First-principles data

| Crystal | Symmetry | Theory | Result |
|---|---|---|---|
| Pb₄RhRb | I4/mcm | DFT (r2SCAN) | unit-cell volume (24 atoms) 791.3 Å³; volume per atom 32.97 Å³ |
| YAgCsBr₅ | C2/c | r2SCAN+rVV10 | unit-cell volume (32 atoms) 1147 Å³ |
| Pt | Fm-3m | hybrid DFT (HSE06) | unit cell volume (4 atoms) 60.88 Å³ |
| FeBrCl | Pmn2₁ | r2SCAN+U+rVV10 | cell volume V 136.3 Å³; number of atoms in the cell 6 |
| pyrochlore Sn₂Tb₂O₇ | - | DFT (r2SCAN) | volume of the conventional unit cell 1131 Å³; number of formula units Z 8 |
| PuTh₂La₂ | I4/mmm | r2SCAN+rVV10 | unit cell volume (Z = 2) 315.5 Å³ |
| chalcopyrite ZnGeP2 | I-42d | PET-OMat-S (machine-learned potential) | unit cell volume 327.7 Å³; number of atoms in the cell 16 |
| Al₂GeS | P-4m2 | DFT (r2SCAN) | unit-cell volume (Z = 1) 87.76 Å³ |
| BaLaCuSe3 | Pnma | r2SCAN+rVV10 | unit cell volume (24 atoms) 661.4 Å³ |
| In₂AgLa₆ | P-62m | DFT (r2SCAN) | unit cell volume (9 atoms) 295.1 Å³ |
| L10 RhV | - | DFT (r2SCAN) | unit cell volume 26.89 Å³; number of atoms in the cell 2; volume per atom 13.44 Å³ |
| Zn₂CdMgTe₄ | I-42m | r2SCAN+rVV10 | unit cell volume (16 atoms) 495.4 Å³; volume per atom 30.96 Å³ |
| Pd2MnSn | Fm-3m | DFT (r2SCAN) | conventional cell volume (16 atoms) 261.0 Å³; volume per atom 16.31 Å³ |
| Ni₁₂WRe₂ | I4/m | r2SCAN+rVV10 | conventional cell volume (30 atoms) 333.6 Å³ |
| ordered Hg₀.₇₅Cd₀.₂₅S | Pmn2₁ | r2SCAN+rVV10 | conventional cell volume 407.5 Å³; number of atoms in the cell 16; volume per atom 25.47 Å³ |
| HgTe | P3₂21 | optB86b-vdW | cell volume V (Z = 3) 186.2 Å³ |
| CdBeGe₂Sb₄ | I-4 | DFT (r2SCAN) | volume of the conventional unit cell 453.9 Å³; number of formula units Z 2 |
| Au2MnSnS4 | I-42m | DFT (PBEsol) | unit-cell volume 357.7 Å³; number of formula units Z 2 |
| MnCe₂N₃ | Immm | DFT (r2SCAN) | conventional cell volume (Z = 2) 164.9 Å³ |
| wurtzite MgS | P63mc | HSEsol | unit cell volume (4 atoms) 89.28 Å³; volume per atom 22.32 Å³ |
| V₂SrO₆ | C2/m | rev-vdW-DF2 | cell volume (Z = 2) 236.8 Å³ |
| K2CdSnS4 | C2 | DFT (PBEsol) | unit cell volume (16 atoms) 447.6 Å³; volume per atom 27.97 Å³ |
| AgCdAu₆Mn | Cm | hybrid DFT (HSE06) | unit-cell volume (Z = 2) 318.1 Å³; volume per atom 17.67 Å³ |
| Al₆N₅P | P3m1 | PET-MAD-S 1.6 (machine-learned potential) | unit-cell volume 140.1 Å³; number of formula units Z 1 |